Computed values

We ran r²SCAN on rhombohedral PdLi6 in R-3m and found that its D(E) averaged from about 0.2 eV below to about 0.2 eV above EF is 0.337 states/eV per atom.
We ran TM on cubic ZrFePb2O6 in Fm-3m and found that its D(E) averaged from about 0.2 eV below to about 0.2 eV above EF is 0.387 states/eV per atom, its spin polarization near EF is -100 % and its maximum atom-resolved spin moment is 1.592 μB.
When α-Sn in Fd-3m (+6.75% shear strain between [110] and [001]) is calculated with WC, the D(E) averaged from about 0.2 eV below to about 0.2 eV above EF is 0.096 states/eV per atom.
When the (001) surface of Cu3ZnAl2 in Imma (6.3 Å film) is calculated with PBEsol (remark: doubtful), the D(E) averaged from about 0.2 eV below to about 0.2 eV above EF is 0.264 states/eV per atom.
We ran r²SCAN on CaRuC in P4/nmm (at 4.5 GPa) and found that its D(E) averaged from about 0.2 eV below to about 0.2 eV above EF is 0.482 states/eV per atom.
When rhombohedral Sr2TaZrO6 in R-3 is calculated with r²SCAN, the D(E) averaged from about 0.2 eV below to about 0.2 eV above EF is 0.213 states/eV per atom.
When hexagonal LaAuGe in P-6m2 is calculated with optB86b-vdW+U, the D(E) averaged from about 0.2 eV below to about 0.2 eV above EF is 0.726 states/eV per atom and the mean Fermi velocity ⟨vF⟩ is 3.162 10⁵ m/s.
We ran r²SCAN on cubic ZrV4W in F-43m (at 6 GPa) and found that its D(E) averaged from about 0.2 eV below to about 0.2 eV above EF is 1.381 states/eV per atom.
When orthorhombic Ca2CuO3 in Immm (-1% uniaxial strain along [100]) is calculated with PBEsol, the D(E) averaged from about 0.2 eV below to about 0.2 eV above EF is 0.116 states/eV per atom, the elastic strain energy is 0.669 meV/atom and the stress along the uniaxial loading direction (positive for tension) is -1.788 GPa.
When a (100)-oriented surface of tetragonal TaRuCu2 in I4/mmm (9.1 Å film) is calculated with r²SCAN, the D(E) averaged from about 0.2 eV below to about 0.2 eV above EF is 0.545 states/eV per atom.
When tetragonal ordered Cd0.75Zn0.25Pt in I4/mmm is calculated with HSE06, the D(E) averaged from about 0.2 eV below to about 0.2 eV above EF is 0.192 states/eV per atom.
When rhombohedral Ta2W5 in R-3m is calculated with PBEsol, the D(E) averaged from about 0.2 eV below to about 0.2 eV above EF is 0.372 states/eV per atom, the Hill-averaged shear modulus GH is 128.7 GPa, the VRH Young's modulus is 336.2 GPa, the C11 is 459.2 GPa, the C12 is 201.8 GPa and the C13 is 210.7 GPa.
When rhombohedral TiAlBr6 in R-3 is calculated with PBEsol, the D(E) averaged from about 0.2 eV below to about 0.2 eV above EF is 0.555 states/eV per atom, the spin polarization near EF is 99.73 %, the Hill-averaged shear modulus GH is 25.02 GPa, the VRH Young's modulus is 59.79 GPa, the C11 is 57.35 GPa and the C12 is 9.67 GPa.
When triclinic AuIn in P-1 is calculated with HSE06, the D(E) averaged from about 0.2 eV below to about 0.2 eV above EF is 0.262 states/eV per atom and the mean Fermi velocity ⟨vF⟩ is 11.96 10⁵ m/s.
We ran PBEsol on orthorhombic NbMoB2 in Amm2 and found that its D(E) averaged from about 0.2 eV below to about 0.2 eV above EF is 0.385 states/eV per atom and its mean Fermi velocity ⟨vF⟩ is 5.568 10⁵ m/s.
We ran HSE06 on a (100)-oriented surface of orthorhombic Ca2Ni2GaC in Immm (4.0 Å film) and found that its D(E) averaged from about 0.2 eV below to about 0.2 eV above EF is 1.042 states/eV per atom.
We ran OFR2 on BaAgO2 in P4/mmm and found that its D(E) averaged from about 0.2 eV below to about 0.2 eV above EF is 0.158 states/eV per atom and its mean Fermi velocity ⟨vF⟩ is 8.276 10⁵ m/s.
We ran MS1 on Zr2TiAg in P4/mmm and found that its D(E) averaged from about 0.2 eV below to about 0.2 eV above EF is 0.821 states/eV per atom and its mean Fermi velocity ⟨vF⟩ is 2.432 10⁵ m/s.
When Hf2TaNbGe2 in Immm (+3% shear strain between [001] and [010]) is calculated with HSE06, the D(E) averaged from about 0.2 eV below to about 0.2 eV above EF is 0.330 states/eV per atom, the elastic strain energy is 4.500 meV/atom and the σ_shear is 2.637 GPa.
We ran WC on tetragonal CaZn2Ag2 in I4/mmm and found that its D(E) averaged from about 0.2 eV below to about 0.2 eV above EF is 0.438 states/eV per atom.
When trigonal Y2Pt3PdZn2 in P3m1 is calculated with WC, the D(E) averaged from about 0.2 eV below to about 0.2 eV above EF is 0.393 states/eV per atom.
When a nanosheet of monoclinic ordered Sn0.5Ge0.5In2Te4 in C2/m (1 layer) is calculated with rVV10, the D(E) averaged from about 0.2 eV below to about 0.2 eV above EF is 0.291 states/eV per atom.
When tetragonal MgIrCu2 in P4/mmm is calculated with PBEsol+SOC, the D(E) averaged from about 0.2 eV below to about 0.2 eV above EF is 0.531 states/eV per atom and the mean Fermi velocity ⟨vF⟩ is 4.864 10⁵ m/s.
When cubic TiAuZn2 in F-43m is calculated with HSE12, the D(E) averaged from about 0.2 eV below to about 0.2 eV above EF is 0.357 states/eV per atom and the mean Fermi velocity ⟨vF⟩ is 5.778 10⁵ m/s.
We ran r²SCAN on monoclinic V2Au in C2/m (-2.4% uniaxial strain along [001], other dimensions held) and found that its D(E) averaged from about 0.2 eV below to about 0.2 eV above EF is 0.939 states/eV per atom, its elastic strain energy is 6.421 meV/atom and its stress along the uniaxial loading direction (positive for tension) is -6.010 GPa.
We ran TM on orthorhombic W8Al in Immm and found that its D(E) averaged from about 0.2 eV below to about 0.2 eV above EF is 0.579 states/eV per atom.
When hexagonal Pt3Zn in P-6m2 is calculated with LDA, the D(E) averaged from about 0.2 eV below to about 0.2 eV above EF is 0.806 states/eV per atom and the mean Fermi velocity ⟨vF⟩ is 4.842 10⁵ m/s.
When a (110)-oriented surface of tetragonal TiTa2 in I4/mmm (9.3 Å film) is calculated with r2SCAN+SOC, the D(E) averaged from about 0.2 eV below to about 0.2 eV above EF is 1.411 states/eV per atom.
We ran optB88-vdW on Cu3Ni3Sn2 in Fmmm (+3% biaxial strain in the (100) plane, other dimensions held) and found that its D(E) averaged from about 0.2 eV below to about 0.2 eV above EF is 0.586 states/eV per atom.
We ran LDA on tetragonal Ag2AuIn in P4/mmm and found that its D(E) averaged from about 0.2 eV below to about 0.2 eV above EF is 0.280 states/eV per atom and its mean Fermi velocity ⟨vF⟩ is 12.00 10⁵ m/s.
When cubic ScCoCuSn in F-43m is calculated with LDA, the D(E) averaged from about 0.2 eV below to about 0.2 eV above EF is 0.746 states/eV per atom and the mean Fermi velocity ⟨vF⟩ is 3.310 10⁵ m/s.
When tetragonal ZrPtPd2 in P4/mmm is calculated with LDA, the D(E) averaged from about 0.2 eV below to about 0.2 eV above EF is 0.222 states/eV per atom and the mean Fermi velocity ⟨vF⟩ is 3.381 10⁵ m/s.